Calculations on CaScSe2 (space group P4/nmm) with r²SCAN yield a plasma frequency of 3.19 eV, a rms Fermi velocity of 5.08 ×10⁵ m/s, a resistivity times mean free path of 25.7 ×10⁻¹⁶ Ω m², a lowest plasma frequency of 0.82 eV, a highest plasma frequency of 3.86 eV and a resistivity times mean free path along best axis of 17.8 ×10⁻¹⁶ Ω m².
With r²SCAN, we obtain for La6ScZn2 (space group C2/m) a log moment slope with log volume of 5.95 and a hydrostatic bulk modulus of 33.3 GPa.
Calculations on Sc on the Ga site in brownmillerite Sr2ScGaO5 (at the chemical potential limit most favorable to the defect) with r²SCAN with HSE06 band edges yield a formation energy with Fermi level in mid gap of 0.43 eV.
With HSEsol, we obtain for Sr3Pt4Ge2 (space group C2/m) a density of states within about 0.2 eV of the Fermi level of 0.338 states/eV per atom.
With r²SCAN+U, we obtain for SnV6O12 (space group R-3) a plasma frequency of 0.71 eV, a rms Fermi velocity of 0.92 ×10⁵ m/s, a resistivity times mean free path of 98.1 ×10⁻¹⁶ Ω m², a lowest plasma frequency of 0.67 eV, a highest plasma frequency of 0.73 eV and a resistivity times mean free path along best axis of 92.8 ×10⁻¹⁶ Ω m².
With r²SCAN+rVV10, we obtain for Ca2PbCdCl8 (space group P2/m) a field gradient Vzz (Cd) of 2.29 ×10²¹ V/m² and a field gradient's asymmetry (Cd) of 0.38.
Calculations on a Bi substitutional on Si in Sn3Si3N8 (space group P-6) (substituted fraction x = 1/6) with HSE yield a calculated gap between filled and empty levels of 0.000 eV.
With r²SCAN, we obtain for zinc antimonite (ZnSb2O4) (space group P4_2/mbc) a density of 5.68 g/cm³, an energy above competing phases of -8 meV/atom and a cohesive energy of 4.04 eV/atom.